Computed values

orthorhombic Cu2Pd8S (Immm) was studied in r2SCAN meta-GGA, where its interband contribution to ε2 at 3 eV equals 12 and its interband contribution to ε2 at 5 eV equals 5.4.

trigonal Mo2Fe3KO11 (P321) was studied in r2SCAN+U, where its energy lowering from the trial's own spin structure to the most stable one found, whether collinear or non-collinear equals 14.6 meV per magnetic atom, its stabilisation energy of non-collinear magnetic order at fixed crystal structure equals 18.7 meV per magnetic atom, its angle between moments on the nearest non-collinearly aligned neighbours equals 120 deg, its energy lowering from the most stable collinear to a non-collinear spin structure equals 14.6 meV per magnetic atom, its energy lowering from the most stable planar or collinear to a non-coplanar spin structure equals 0.0 meV per magnetic atom and its EFM − E_min (minimum over collinear and non-collinear orders) equals 218 meV per magnetic atom.